DFT results

ZnMgO₂ (R3̄m, rhombohedral) was studied in r²SCAN shifted to the HSE06 gap, where its zero-frequency electronic refractive index equals 1.85, its high-frequency relative permittivity equals 3.43, its index of refraction n for 589 nm light equals 1.88, its birefringence Δn at long wavelengths equals 0.005, its birefringence at 589 nm equals 0.006 and its constringence equals 47.
Within r²SCAN+U, FeNi₂AsO₆ (R3, rhombohedral) (temp. 300 K) is found to have an a-axis lattice thermal conductivity of 15 W/m·K, a lattice thermal conductivity along the b axis of 15 W/m·K and a lattice part of the thermal conductivity along c of 15 W/m·K.
Within r²SCAN+rVV10 with HSE06 band edges, Pt in an interstitial position in zincblende indium monophosphide (at the allowed chemical potentials that minimize its formation energy) (remark: further charges may be stable) is found to have a formation energy at the VBM for charge state +2 of 2.22 eV, a formation energy at the VBM for charge state +1 of 2.33 eV and a formation energy at the VBM for charge state 0 of 2.79 eV.
Within r²SCAN+rVV10 with HSE06 band edges, a F dopant on a Se site in In₂TeSe₄ (I4/m, tetragonal) (at the allowed chemical potentials that minimize its formation energy) is found to have a formation energy at the VBM for charge state +1 of 0.22 eV and a formation energy at the VBM for charge state -1 of 2.64 eV.
ScFe₂F₉(101̄0) surface (P3̄m1, trigonal) (terminated by a half-occupied layer of F, with FeF, 2 F and ScF beneath) was studied in r²SCAN+U, where its magnetic moment within the atomic spheres of the uppermost Fe atoms equals 3.78 Bohr magnetons.
Cu₄Mg₂Y (I4/mmm, tetragonal) was studied in DFT (r2SCAN), where its dip position in the reflection spectrum equals 500 nm and its R_min at the reflectivity dip equals 52 %.
LiPbF3 (R3c) was studied in DFT (r2SCAN), where its EFG V_zz (F) equals 2.52 ×10²¹ V/m² and its F-site field-gradient asymmetry parameter equals 0.97.
the GaS/BiITe vdW heterojunction was studied in r²SCAN+rVV10 with HSE06 band edges, where its conduction band offset ΔE_c (positive if lower in BiITe) equals 1.09 eV.
Within PBE0, Si on La's site next to Si on La's site in hexagonal La2O3 (P-3m1) is found to have a binding energy E_b (Si_La[1+] + Si_La[1+] ⇌ (Si_La-Si_La)[2+], energy released on pairing) of -0.10 eV and a binding energy E_b (Si_La[1-] + Si_La[1+] ⇌ (Si_La-Si_La)[0], energy released on pairing) of 0.69 eV.
VTaSi₄ (P4/mmm, tetragonal) (superlattice with 1/1 periodicity) was studied in MACE-MPA-0 (machine-learned potential), where its bulk modulus B equals 203 GPa.
Within r²SCAN+rVV10, BiAuYb (P6₃mc, hexagonal) is found to have a real relative permittivity (n² − k²) at 633 nm of 16 and an absorptive part ε_2 of the complex permittivity for 633 nm light of 17.
Within DFT-PBEsol, LiBa2Sr2B3N6 (Fmmm) (remark: doubtful: the cell and its end members may not have kept one structure) is found to have a mixing enthalpy with respect to Im3̄m LiSr₄B₃N₆ and Im3̄m LiBa₄B₃N₆ of -2.475 meV atom⁻¹.